Simulation summary

* V4C in Pm-3m: DFT-PBE unit cell volume 62.53 Å³, number of formula units Z 1, volume per atom 12.51 Å³
* ZrHfSr2P4 in #10: DFT-r2SCAN cell volume V (8 atoms) 183.4 Å³
* OsCa2O6 in #136: DFT-r2SCAN unit cell volume 247.1 Å³, number of atoms in the cell 18
* GaYbSiH in #156: DFT-r2SCAN unit cell volume 63.72 Å³, number of atoms in the cell 4